First-principles data

Q: What does PBEsol give for In₂GaAsSb₂ (Cm, No. 8)?
A: The softest optical mode frequency at q = 0 (negative if unstable) is 39.94 cm-1, the mean coefficient of linear thermal expansion at T = 300 K is 22.26 10⁻⁶/K, the heat-capacity-weighted average of the mode Grüneisen parameters at 300 K is 2.344, the heat capacity at 300 K under constant pressure is 155.28 J/(mol K) and the entropy at 298.15 K is 291.06 J/(mol K).